Computed values

Calculations on Nb6CoRu (space group Pm-3) with r2SCAN meta-GGA yield an E_hull of 41 meV atom⁻¹, an atomization energy per atom of 6.33 eV atom⁻¹, a density of states at the Fermi level of 0.69 per eV per atom, a band value of the electronic specific heat coefficient of 12.96 mJ/(mol K²) and a ρ_calc of 8.93 g/cm³.
Calculations on SrAu4 (space group C2/m) with r2SCAN meta-GGA yield an E_hull of 57 meV atom⁻¹, an atomization energy per atom of 3.58 eV atom⁻¹, a density of states at the Fermi level of 0.29 per eV per atom, a band value of the electronic specific heat coefficient of 3.45 mJ/(mol K²), a ρ_calc of 13.07 g/cm³ and an E_form (SOC) of -0.475 eV atom⁻¹.
Calculations on BaSrZnGe (space group F-43m) with r2SCAN meta-GGA yield an E_hull of 128 meV atom⁻¹, an atomization energy per atom of 2.73 eV atom⁻¹, a density of states at the Fermi level of 0.06 per eV per atom, a band value of the electronic specific heat coefficient of 0.56 mJ/(mol K²) and a ρ_calc of 4.88 g/cm³.
Calculations on BaPt (space group Cmcm) with r2SCAN meta-GGA yield an E_hull of 50 meV atom⁻¹, an atomization energy per atom of 4.70 eV atom⁻¹, a density of states at the Fermi level of 0.08 per eV per atom, a band value of the electronic specific heat coefficient of 0.40 mJ/(mol K²), a ρ_calc of 9.33 g/cm³ and an E_form (SOC) of -0.781 eV atom⁻¹.
With r2SCAN meta-GGA, we obtain for VNiGa (space group I4mm) an E_hull of 59 meV atom⁻¹, an atomization energy per atom of 4.34 eV atom⁻¹, a density of states at the Fermi level of 0.71 per eV per atom, a band value of the electronic specific heat coefficient of 5.04 mJ/(mol K²) and a ρ_calc of 7.88 g/cm³.
Calculations on Mg2Pd3Sn (space group R-3m) with r2SCAN meta-GGA yield an E_hull of 150 meV atom⁻¹, an atomization energy per atom of 3.71 eV atom⁻¹, a density of states at the Fermi level of 0.20 per eV per atom, a band value of the electronic specific heat coefficient of 2.82 mJ/(mol K²), a ρ_calc of 7.44 g/cm³ and an E_form (SOC) of -0.542 eV atom⁻¹.
Calculations on Sr2PdPt3Sb4 (space group P-4m2) with r2SCAN meta-GGA yield an E_hull of 0.0 meV atom⁻¹, an atomization energy per atom of 4.35 eV atom⁻¹, a density of states at the Fermi level of 0.49 per eV per atom, a band value of the electronic specific heat coefficient of 11.6 mJ/(mol K²), a ρ_calc of 9.61 g/cm³ and an E_form (SOC) of -0.836 eV atom⁻¹.
Calculations on VCrMnAl (space group F-43m) with r2SCAN meta-GGA yield an E_hull of 0.0 meV atom⁻¹, an atomization energy per atom of 4.02 eV atom⁻¹, a density of states at the Fermi level of 0.10 per eV per atom, a band value of the electronic specific heat coefficient of 1.00 mJ/(mol K²) and a ρ_calc of 5.86 g/cm³.
With r2SCAN meta-GGA, we obtain for Ba2Cu3O4Cl2 (space group I4/mmm) an E_hull of 2 meV atom⁻¹, an atomization energy per atom of 4.48 eV atom⁻¹, a density of states at the Fermi level of 0.11 per eV per atom, a band value of the electronic specific heat coefficient of 2.9 mJ/(mol K²) and a ρ_calc of 4.66 g/cm³.
Calculations on BaGa2Al4 (space group Cmmm) with r2SCAN meta-GGA yield an E_hull of 58 meV atom⁻¹, an atomization energy per atom of 3.41 eV atom⁻¹, a density of states at the Fermi level of 0.30 per eV per atom, a band value of the electronic specific heat coefficient of 4.97 mJ/(mol K²) and a ρ_calc of 4.34 g/cm³.
With r²SCAN+rVV10, we obtain for Ba2CeAcSe4 (space group P2/m) an E_hull of 20 meV atom⁻¹, an atomization energy per atom of 5.19 eV atom⁻¹, a density of states at the Fermi level of 0.59 per eV per atom, a band value of the electronic specific heat coefficient of 11.04 mJ/(mol K²), a ρ_calc of 6.18 g/cm³ and an E_form (SOC) of -2.256 eV atom⁻¹.
With r2SCAN meta-GGA, we obtain for CrMnB4 (space group Immm) an E_hull of 9 meV atom⁻¹, an atomization energy per atom of 5.60 eV atom⁻¹, a density of states at the Fermi level of 0.27 per eV per atom, a band value of the electronic specific heat coefficient of 3.84 mJ/(mol K²) and a ρ_calc of 5.27 g/cm³.
With r²SCAN+rVV10, we obtain for InTi5Te8 (space group C2/m) an E_hull of 23 meV atom⁻¹, an atomization energy per atom of 4.16 eV atom⁻¹, a density of states at the Fermi level of 0.37 per eV per atom, a band value of the electronic specific heat coefficient of 12.3 mJ/(mol K²), a ρ_calc of 6.23 g/cm³ and an E_form (SOC) of -0.780 eV atom⁻¹.
With r2SCAN meta-GGA, we obtain for TaNb14Ru (space group P4/mmm) an E_hull of 7 meV atom⁻¹, an atomization energy per atom of 6.59 eV atom⁻¹, a density of states at the Fermi level of 1.18 per eV per atom, a band value of the electronic specific heat coefficient of 44.6 mJ/(mol K²), a ρ_calc of 9.30 g/cm³ and an E_form (SOC) of -0.072 eV atom⁻¹.
With r²SCAN+rVV10, we obtain for BiAs (space group Fm-3m) an E_hull of 51 meV atom⁻¹, an atomization energy per atom of 2.80 eV atom⁻¹, a density of states at the Fermi level of 0.04 per eV per atom, a band value of the electronic specific heat coefficient of 0.18 mJ/(mol K²), a ρ_calc of 8.90 g/cm³ and an E_form (SOC) of 0.068 eV atom⁻¹.
With r2SCAN meta-GGA, we obtain for RhIr4 (space group R-3m) an E_hull of 9 meV atom⁻¹, an atomization energy per atom of 6.80 eV atom⁻¹, a density of states at the Fermi level of 1.01 per eV per atom, a band value of the electronic specific heat coefficient of 11.90 mJ/(mol K²), a ρ_calc of 20.52 g/cm³ and an E_form (SOC) of -0.014 eV atom⁻¹.
With r2SCAN meta-GGA, we obtain for Mo2Ga4Al3 (space group C2/m) an E_hull of 87 meV atom⁻¹, an atomization energy per atom of 3.88 eV atom⁻¹, a density of states at the Fermi level of 0.38 per eV per atom, a band value of the electronic specific heat coefficient of 8.01 mJ/(mol K²) and a ρ_calc of 6.82 g/cm³.
With r²SCAN+rVV10, we obtain for BaPdSb3 (space group Cmcm) an E_hull of 62 meV atom⁻¹, an atomization energy per atom of 3.69 eV atom⁻¹, a density of states at the Fermi level of 0.40 per eV per atom, a band value of the electronic specific heat coefficient of 4.75 mJ/(mol K²), a ρ_calc of 7.21 g/cm³ and an E_form (SOC) of -0.681 eV atom⁻¹.
With r2SCAN meta-GGA, we obtain for Ti5IrGa2 (space group I4/mmm) an E_hull of 74 meV atom⁻¹, an atomization energy per atom of 5.07 eV atom⁻¹, a density of states at the Fermi level of 0.52 per eV per atom, a band value of the electronic specific heat coefficient of 9.84 mJ/(mol K²), a ρ_calc of 7.66 g/cm³ and an E_form (SOC) of -0.541 eV atom⁻¹.
Calculations on AgSn5As4 (space group I4/mmm) with r2SCAN meta-GGA yield an E_hull of 77 meV atom⁻¹, an atomization energy per atom of 3.05 eV atom⁻¹, a density of states at the Fermi level of 0.38 per eV per atom, a band value of the electronic specific heat coefficient of 8.9 mJ/(mol K²), a ρ_calc of 6.96 g/cm³ and an E_form (SOC) of 0.020 eV atom⁻¹.
Calculations on PdPtAgB (space group R3m) with r2SCAN meta-GGA yield an E_hull of 80 meV atom⁻¹, an atomization energy per atom of 4.87 eV atom⁻¹, a density of states at the Fermi level of 0.20 per eV per atom, a band value of the electronic specific heat coefficient of 1.92 mJ/(mol K²), a ρ_calc of 12.16 g/cm³ and an E_form (SOC) of -0.139 eV atom⁻¹.
Calculations on BaGeAs (space group P-6m2) with r²SCAN+rVV10 yield an E_hull of 166 meV atom⁻¹, an atomization energy per atom of 3.88 eV atom⁻¹, a density of states at the Fermi level of 0.40 per eV per atom, a band value of the electronic specific heat coefficient of 2.85 mJ/(mol K²) and a ρ_calc of 5.50 g/cm³.
Calculations on EuNiPH (space group P4/nmm) with r2SCAN meta-GGA yield an E_hull of 0.0 meV atom⁻¹, an atomization energy per atom of 4.05 eV atom⁻¹, a density of states at the Fermi level of 0.71 per eV per atom, a band value of the electronic specific heat coefficient of 6.68 mJ/(mol K²) and a ρ_calc of 6.82 g/cm³.
With r2SCAN meta-GGA, we obtain for Ni5SbP (space group P4/mmm) an E_hull of 5 meV atom⁻¹, an atomization energy per atom of 4.49 eV atom⁻¹, a density of states at the Fermi level of 0.73 per eV per atom, a band value of the electronic specific heat coefficient of 12.04 mJ/(mol K²), a ρ_calc of 8.70 g/cm³ and an E_form (SOC) of -0.316 eV atom⁻¹.
Calculations on BaSrSn (space group P-62m) with r2SCAN meta-GGA yield an E_hull of 33 meV atom⁻¹, an atomization energy per atom of 3.12 eV atom⁻¹, a density of states at the Fermi level of 0.016 per eV per atom, a band value of the electronic specific heat coefficient of 0.12 mJ/(mol K²), a ρ_calc of 4.58 g/cm³ and an E_form (SOC) of -0.760 eV atom⁻¹.
With r2SCAN meta-GGA, we obtain for Y2RhPd (space group Pmc21) an E_hull of 20 meV atom⁻¹, an atomization energy per atom of 5.32 eV atom⁻¹, a density of states at the Fermi level of 0.58 per eV per atom, a band value of the electronic specific heat coefficient of 5.44 mJ/(mol K²) and a ρ_calc of 7.43 g/cm³.
With r2SCAN meta-GGA, we obtain for BaRu4As12 (space group Im-3) an E_hull of 15 meV atom⁻¹, an atomization energy per atom of 4.12 eV atom⁻¹, a density of states at the Fermi level of 0.25 per eV per atom, a band value of the electronic specific heat coefficient of 9.9 mJ/(mol K²) and a ρ_calc of 7.56 g/cm³.
Calculations on Y6Co2Ag (space group Immm) with r2SCAN meta-GGA yield an E_hull of 23 meV atom⁻¹, an atomization energy per atom of 4.22 eV atom⁻¹, a density of states at the Fermi level of 1.00 per eV per atom, a band value of the electronic specific heat coefficient of 21.15 mJ/(mol K²) and a ρ_calc of 5.60 g/cm³.
With r2SCAN meta-GGA, we obtain for CaLaSi2 (space group Cmcm) an E_hull of 35 meV atom⁻¹, an atomization energy per atom of 4.53 eV atom⁻¹, a density of states at the Fermi level of 0.48 per eV per atom, a band value of the electronic specific heat coefficient of 4.52 mJ/(mol K²) and a ρ_calc of 3.93 g/cm³.
With r²SCAN+rVV10, we obtain for BaLaRh (space group R-3m) an E_hull of 129 meV atom⁻¹, an atomization energy per atom of 4.48 eV atom⁻¹, a density of states at the Fermi level of 0.51 per eV per atom, a band value of the electronic specific heat coefficient of 3.57 mJ/(mol K²) and a ρ_calc of 5.70 g/cm³.
Calculations on EuCo2Al9 (space group P6/mmm) with r2SCAN meta-GGA yield an E_hull of 0.0 meV atom⁻¹, an atomization energy per atom of 4.07 eV atom⁻¹, a density of states at the Fermi level of 0.16 per eV per atom, a band value of the electronic specific heat coefficient of 4.6 mJ/(mol K²) and a ρ_calc of 4.14 g/cm³.
With r2SCAN meta-GGA, we obtain for LaPd4Al6 (space group P-6m2) an E_hull of 29 meV atom⁻¹, an atomization energy per atom of 4.63 eV atom⁻¹, a density of states at the Fermi level of 0.38 per eV per atom, a band value of the electronic specific heat coefficient of 9.8 mJ/(mol K²) and a ρ_calc of 6.42 g/cm³.